Simulation summary

Q: What does hybrid DFT (HSE06) give for the random-alloy phase of Zr0.975Si0.025O2 (space group #14)?
A: The conduction band edge near k = (0.45, 0, 0.14) relative to the VBM is 5.26 eV.

Q: What does hybrid DFT (HSE06) give for the random-alloy phase of ZrSe0.333S2.667 (space group #11)?
A: The bandgap to the lowest conduction state at the zone-edge wave vector (0.5, 0, 0) is 2.22 eV and the bandgap to the lowest conduction state at the zone-edge wave vector (0.5, 0, −0.5) is 2.35 eV.

Task: estimate the hybrid DFT (HSE06) result for the random-alloy phase of As2S0.75Se2.25 (space group #14).
Answer: energy gap to the conduction band edge at the Γ point 2.18 eV and conduction band edge near k = (0.23, 0.31, −0.28) relative to the VBM 2.19 eV

Q: What does hybrid DFT (HSE06) give for the random-alloy phase of Hf(S0.7405Se0.2595)2 (space group #164)?
A: The band gap from the valence band maximum to the conduction band edge at M is 1.77 eV and the conduction band edge near k = (0, 0.29, 0.26) relative to the VBM is 2.00 eV.

Q: What does hybrid DFT (HSE06) give for the random-alloy phase of Cu3AsS2.5Se1.5 (space group #121)?
A: The bandgap to the lowest conduction state at the zone-edge wave vector (0.5, 0.5, 0.5) is 0.66 eV.